Formula & Symmetry & Theory & Result \\
\hline
bismuth (Bi) & I4/mcm & r2SCAN+rVV10 & unit cell volume 1027 Å³; number of atoms in the cell 32 \\
ordered Cd0.5Hg0.5S & P3m1 & r2SCAN & unit cell volume 103.3 Å³; number of atoms in the cell 4 \\
Ag2In2Se3S & Pc & HSE06 & unit cell volume 438.2 Å³; number of formula units Z 2 \\
MnMgO2 & C2/m & PBE & unit cell volume 82.47 Å³; number of formula units Z 2; volume per atom 10.31 Å³ \\
InSbS3 & Cm & HSE06+D3(BJ) & unit cell volume 223.5 Å³; number of formula units Z 2 \\
MoWNb4 & P2/m & PBEsol & unit cell volume 100.3 Å³; number of formula units Z 1; volume per atom 16.71 Å³ \\
rubidium hexafluoroarsenate (RbAsF6) & R-3 & PBE+D3(BJ) & unit cell volume (hexagonal axes, Z = 3) 395.5 Å³ \\
Sn12IrK3 & Fm-3 & r2SCAN+rVV10 & unit cell volume 2208 Å³; number of formula units Z 4 \\
TiScSb & I4/mmm & PBE & unit cell volume (12 atoms) 252.8 Å³; volume per atom 21.07 Å³ \\
Y3Ga2InN6 & C2/m & r2SCAN0 & unit cell volume (24 atoms) 303.0 Å³ \\
MnTcCeSi2 & I-4m2 & r2SCAN & unit cell volume 172.6 Å³; number of formula units Z 2 \\
Al5Cr & P-62m & SevenNet-0 (machine-learned potential) & unit cell volume (6 atoms) 90.20 Å³ \\
Os2RaO6 & Fd-3m & r2SCAN & unit cell volume 1033 Å³; number of atoms in the cell 72; volume per atom 14.35 Å³ \\
Tl3BH4Br2 & Cmcm & r2SCAN+rVV10 & unit cell volume 814.4 Å³; number of atoms in the cell 40 \\
ThYTeBr5 & Pm & rev-vdW-DF2 & unit cell volume (8 atoms) 239.6 Å³ \\
PdPtTe2Se2 & P3m1 & PBEsol & unit cell volume (12 atoms) 259.7 Å³; volume per atom 21.64 Å³ \\
NbHfB2 & Amm2 & r2SCAN & unit cell volume 96.96 Å³; number of atoms in the cell 8 \\
Al20In6WSc27 & Pm-3m & PBEsol & unit cell volume (54 atoms) 1044 Å³ \\
Fe2Al3Si & Fd-3m & r2SCAN & unit cell volume 1235 Å³; number of atoms in the cell 96 \\
P4SiSe8 & F-43m & r2SCAN & unit cell volume (Z = 4) 1234 Å³ \\
CoTi3C & Cmcm & r2SCAN & unit cell volume 261.6 Å³; number of atoms in the cell 20 \\
Cs3Au3Sb2 & Cmcm & r2SCAN & unit cell volume 1296 Å³; number of atoms in the cell 32; volume per atom 40.49 Å³ \\
zirconium disulfide (ZrS2) & P6_3mc & LDA & unit cell volume (Z = 2) 129.3 Å³ \\
GaAl2BAs4 & Pmm2 & PBEsol & unit cell volume 163.2 Å³; number of atoms in the cell 8; volume per atom 20.40 Å³ \\
ordered Mg0.5Zn0.5Se & P3m1 & LAK & unit cell volume 100.7 Å³; number of atoms in the cell 4 \\
Ti2PbBaO6 & Pm & PBEsol & unit cell volume (10 atoms) 125.8 Å³; volume per atom 12.58 Å³ \\
NbTa5C3Se6 & Cm & r2SCAN+D3(BJ) & unit cell volume (30 atoms) 518.7 Å³; volume per atom 17.29 Å³ \\
Ru2VZr & Fm-3m & HSE06 & unit cell volume 241.1 Å³; number of atoms in the cell 16; volume per atom 15.07 Å³ \\
Ca2ZrTaO6 & Fm-3m & PBEsol & unit cell volume (Z = 4) 527.4 Å³ \\
Zn3SSeTe & Cm & r2SCAN & unit cell volume (12 atoms) 280.9 Å³; volume per atom 23.41 Å³ \\
KO3Br & R3m & PET-OMAD-S (machine-learned potential) & unit cell volume (hexagonal axes) 252.2 Å³; number of atoms in the cell 15 \\
Ga2InAs2Sb & P3m1 & PBE+D3 & unit cell volume 165.0 Å³; number of formula units Z 1; volume per atom 27.50 Å³ \\